Simulation summary

r2SCAN predicts that Sc$_3$Ag$_3$VSe$_8$ (R-3m, no. 166) has a unit cell volume (hexagonal axes, 45 atoms) of 1022 Å³. PBEsol predicts that BaZrO3 (I4/mcm) has a unit cell volume of 291.8 Å³, a number of formula units Z of 4 and a volume per atom of 14.59 Å³. r2SCAN gives rocksalt GdO a unit cell volume of 115.8 Å³ and a number of formula units Z of 4. PBE+D3(BJ) predicts that B$_4$N$_3$P (P-6m2, no. 187) has a unit cell volume of 84.89 Å³, a number of formula units Z of 1 and a volume per atom of 10.61 Å³. r²SCAN+U predicts that LiFeF$_3$ (Fddd, no. 70) has a unit cell volume of 899.2 Å³ and a number of formula units Z of 16. SOGGA gives HfNb2AlC2 (P63/mmc) a unit cell volume (Z = 2) of 162.4 Å³. LDA predicts that Al$_4$PAs$_2$Sb (R3m, no. 160) has a unit cell volume (hexagonal axes) of 556.2 Å³ and a number of formula units Z of 3. r²SCAN+D3(BJ) gives 1T-VS$_2$ a unit cell volume (3 atoms) of 50.48 Å³. r2SCAN gives TiPdHg$_2$ (P4/mmm, no. 123) (remark: not the ground state) a unit cell volume of 74.34 Å³ and a number of atoms in the cell of 4. r2SCAN gives KNaNiF$_4$ (Fmm2, no. 42) a unit cell volume (28 atoms) of 385.3 Å³. r2SCAN predicts that Ag3AuIn8 (I4122) has a unit cell volume (Z = 4) of 1076 Å³ and a volume per atom of 22.42 Å³. TM predicts that Cs$_2$LiIrBr$_6$ (P-3m1, no. 164) has a unit cell volume of 300.2 Å³ and a number of atoms in the cell of 10.